Crystal & Symmetry & Case & Theory & Remark & Linear specific heat coefficient γ [mJ/(mol K²)] \\
\hline
ZrVSe4 & P2/m & sheet, 2 layers & PBEsol+DMFT & - & 27.768 \\
PtRhScLi & F-43m & in the unit cell of MgScRhPt & PBEsol+DMFT & - & 3.220 \\
CoFe2 & Cmcm & - & PBEsol+DMFT & - & 26.538 \\
TaMn2Si & Fm-3m & - & PBEsol+DMFT & - & 14.340 \\
Co5Zr & F-43m & ε = -3.6% along [111], all other strain components zero & PBEsol+DMFT & - & 82.68 \\
Sn2Al3RhY3 & P-62m & (10-10) facet, 6.2 Å thick film & PBEsol+DMFT & - & 15.534 \\
manganese(II) hydride (MnH2) & I4/mmm & pressurized to 10 GPa & PBEsol+DMFT & not the ground state & 13.551 \\
NiCoIr5Fe3 & Pm & - & PBEsol+DMFT & - & 65.65 \\